Calculated properties

According to r2SCAN+U, Na4VO4 (space group P-1) has an effective electron mass at 17° to the b* axis of 0.69 mₑ, a conduction-band effective mass at 16° from [101] of 0.83 mₑ and a conduction-band effective mass at 22° from [10−1] of 0.98 mₑ.

At the r2SCAN with spin–orbit coupling level, CsNaSnF6 (space group P312) shows a Δ_SO of 0.069 eV, an energy separation of the spin-split valence bands of 0.00 meV and a conduction-band spin splitting of 0.00 meV.

At the r2SCAN+U level, Sr3MnO5 (space group I4/mmm) shows a maximum local moment m_max of 2.41 μ_B, a saturation magnetization of 0.00 T and a ferromagnetic stabilization energy relative to the lowest competing magnetic order of -6 meV per magnetic atom.

According to DFT-r2SCAN, Li2Mg6Au (space group P-3m1) has a calculated VBM–CBM gap of 0.0 eV.

At the r2SCAN+rVV10 level, YGeNO2 (space group Imma) shows a calculated VBM–CBM gap of 2.0 eV.

At the a fit to the RPA's screening (on r2SCAN's bands) level, Sc3Al5O12 (space group Ia-3d) shows a screening wave vector of 1.43 Å⁻¹.

At the DFT-r2SCAN level, the (211) surface of Fe2Pd (space group Fd-3m) shows a specific surface energy of 2.1 J m-2.

At the DFT-r2SCAN level, RbNa2HgF8 (space group P-1) shows an average partial charge on rubidium by Bader partitioning of 0.92 e, an average partial charge on sodium by Bader partitioning of 0.92 e, an average partial charge on mercury by Bader partitioning of 1.83 e and an average partial charge on fluorine by Bader partitioning of -0.57 e.

According to r2SCAN+U, Y2MgMnO6 (space group P21/c) has a Weiss temperature θ_W of 1.1 K.

At the DFT-HSE06 level, NaCrV2O7 (space group C2) shows a largest absolute integrated magnetization in any Cr atomic sphere of 2.42 μ_B.

At the r2SCAN+rVV10 shifted to the HSE06 gap level, Bi2ZrS5 (space group Cmcm) shows a refractive index extrapolated to infinite wavelength of 3.06, a high-frequency dielectric constant ε_∞ of 9.39, a refractive index at 589 nm of 3.78, a birefringence in the long-wavelength limit of 0.258, a 589 nm birefringence of 0.768 and a direct absorption edge (α = 1 μm⁻¹) of 2.19 eV.

At the DFT-r2SCAN level, Fe substituting for Rh (Fe_Rh) (11-fold site) in NbRh5Si (space group P4/mmm) (1 in 20) shows a mean density of states in a window of roughly ±0.4 eV centred on E_F of 0.656 states/eV per atom, a spin polarization near the Fermi level of 0.47 %, a total spin magnetic moment of the cell of 3.289 μ_B and a highest spin moment of any atom of 3.088 μ_B.